DFT results

Formula & Method & Specific heat (300 K) [J/(g K)] \\
\hline
double perovskite barium nickel tungstate & r2SCAN+U & 0.334 \\